Computed values

crystal  space group  theory  remark  energy of mixing from Pt2CuAl and Ag2CuAl in the P4/mmm structure [meV/atom]
AgPt3Cu2Al2  #69  DFT-PBEsol  doubtful: the cell and its end members may not have kept one structure  -1.593